First-principles data

Y2Rh2CuSi3 in Amm2, (100) surface, ending in YRhCuSi over YRhSi2 | r2SCAN meta-GGA | electron work function: 3.96 eV
monoclinic Cr3In2O8 (1 0 0) in C2/m, monoclinic, terminated by In over 2 O | r2SCAN meta-GGA | electron work function: 4.57 eV
orthorhombic Zr4GeN2 (1 1 0) in Cmcm, orthorhombic | r2SCAN meta-GGA | electron work function: 2.76 eV
hexagonal Zn4HgSr (11-22) in P-6m2, hexagonal | r2SCAN meta-GGA | electron work function: 3.60 eV
tetragonal Pt2NbTi5 (0 0 1) in P-4m2, tetragonal, terminated by Ti over Ti2Pt | r2SCAN meta-GGA | electron work function: 3.41 eV
Zr6ReOs2 in Cmcm, (331) surface | r2SCAN meta-GGA | electron work function: 4.11 eV
trigonal FeMn4Ge3 (10-12) in P-31m, trigonal | r2SCAN meta-GGA | electron work function: 4.39 eV
orthorhombic SnIn5Au3 (0 1 0) in Imm2, orthorhombic, 13.9 Å film | vdW-DF3-opt1 | electron work function: 4.36 eV